First-principles data

the study of doping limits (r²SCAN, against HSE06's band edges) predicts that Pb₃ZrTi₂O₉ (space group Pmm2) has a p-type doping limit relative to the valence band maximum of 0.74 eV.